Within HSE, FeO$_{6}$Pb$_{2}$Sb (space group Fm$\bar{3}$m) (remark: not the ground state) is found to have a net spin moment of 0.50 μ_B/atom. Within r²SCAN, Ni$_{9}$Zn$_{2}$Zr (space group R$\bar{3}$m) is found to have a net spin moment of 0.24 μ_B/atom.